{"formula": "Ca2HgCdS4", "sg": "I-42m", "xc": "HSE06 hybrid DFT", "magnetic moment per atom [μ_B/atom]": 0.00}
{"formula": "tetragonal titanium palladium silicide (TiPd₅Si)", "sg": "P4/mmm, #123", "xc": "r2SCAN meta-GGA", "magnetic moment per atom [μ_B/atom]": 0.00}
{"formula": "trigonal Ta₂Hg₅Te₂S₂", "sg": "P3̄m1, #164", "xc": "r2SCAN meta-GGA", "remark": "the magnetic order is undecided", "magnetic moment per atom [μ_B/atom]": 0.13}
{"formula": "NiAs-type titanium monoantimonide", "xc": "r2SCAN meta-GGA", "remark": "the magnetic order is undecided", "magnetic moment per atom [μ_B/atom]": 0.00}
{"formula": "monoclinic rubidium plutonium chloride (Rb₃PuCl₇)", "sg": "Cm, #8", "xc": "r2SCAN+rVV10", "magnetic moment per atom [μ_B/atom]": 0.36}
{"formula": "tetragonal CoNi₄Ag₃ intermetallic", "sg": "P4mm, #99", "case": "+3% biaxial strain in the (100) plane", "xc": "r2SCAN meta-GGA", "magnetic moment per atom [μ_B/atom]": 0.55}
{"formula": "monoclinic NiC₄N₂H₈O₄", "sg": "C2/m, #12", "case": "isolated sheet, 1 layer", "xc": "r2SCAN meta-GGA", "magnetic moment per atom [μ_B/atom]": 0.11}
{"formula": "VMoB4", "sg": "Immm", "xc": "r2SCAN meta-GGA", "magnetic moment per atom [μ_B/atom]": 0.00}